DFT results

r²SCAN predicts that B4CrW3 in Amm2 has a μ_Cr of 1.83 μB.

r²SCAN predicts that Cu2Ni15Y2 in R-3m has a μ_Y of -0.08 μB.

r²SCAN gives FeTi3 in Immm a μ_Fe of -1.20 μB.

r²SCAN+U gives CrGeO4 in Cmmm a μ_Cr of 1.91 μB.

r²SCAN+rVV10 gives Br4InPu in C2/c a μ_Pu of 4.79 μB.

r²SCAN predicts that In2Ti3V in P-3m1 has a μ_V of 1.94 μB.

r²SCAN+U+rVV10 predicts that Br6Rb4V in R-3c has a μ_V of 2.62 μB.

r²SCAN+U predicts that O4TiV in C2221 has a μ_V of 0.81 μB.

r²SCAN predicts that Rh2Pt8Sn in C2/m has a μ_Rh of 0.83 μB.

r²SCAN predicts that InMnS4Zn in Imma has a μ_Mn of 3.81 μB.

r²SCAN predicts that AlFe6Ge in P4/mmm has a μ_Al of -0.12 μB and a μ_Ge of -0.08 μB.

r²SCAN predicts that Au2Ga2LaZr in P-6m2 has a μ_La of 0.13 μB and a μ_Zr of 0.18 μB.